Rb2CaMgSb2 (P-4m2) by r2SCAN+rVV10 => distance to the convex hull 6 meV/atom, cohesive energy 2.74 eV/atom, theoretical density 3.61 g/cc, ΔE_f with SOC -0.857 eV/atom
Zn2SnSiN4 (I-4), mobile holes (h⁺) by HSE06 + spin-orbit coupling => thermopower S with 1e+18 carriers/cm³ at 900 K 858 μV/K, thermopower S with 1e+19 carriers/cm³ at 900 K 659 μV/K, thermopower S with 1e+20 carriers/cm³ at 900 K 461 μV/K, thermopower S with 1e+21 carriers/cm³ at 900 K 266 μV/K
Mg2CdHgSe4 (Pm) by r2SCAN => lowest Γ-point phonon frequency excluding acoustic modes (imaginary reported as negative) 19.61 1/cm
Pu3Sn (P4mm) by MACE-MPA-0 (machine-learned potential) (remark: doubtful) => volume per atom 25.9 Å³ per atom
brownmillerite Ca2Co2O5 (Pbcm) by r2SCAN+U => saturation magnetic polarisation J_s 0.22 T, degree of spin polarisation at the Fermi energy -81 %
IrSbTe (P213), Te-site Br, under the most favorable growth conditions for the defect by r2SCAN with HSE06 band edges (remark: further charges may be stable) => formation energy E_f of the defect with charge +1 for a Fermi level at the top of the valence band 0.61 eV, formation energy E_f of the defect with charge 0 for a Fermi level at the top of the valence band 1.84 eV
amorphous 41.9Al2O3–29.1La2O3–29.1BaO (mol%) by r2SCAN+rVV10 (remark: a learned potential made the glass) => optical dielectric constant 3.38, ε(0) 15.5
YCu2F8 (I422) by r2SCAN => net magnetization 0.09 μB/atom
PdCu4 (I4/m), +2.25% uniaxial strain along [001], other dimensions held by MEAM (force field) => elastic strain energy 3.506 meV/atom, uniaxial stress (+ tensile, − compressive) 4.090 GPa
Ba2NiTe2F2 (P-4m2) by r2SCAN => density of states at the Fermi energy 0.42 per eV per atom
NiRh4Zn (C2/m) by HSE06 => theoretical bandgap 0.00 eV
Fe9Ga7O24 (P1) by r2SCAN+U => distance to the convex hull 18 meV/atom, theoretical density 5.43 g/cc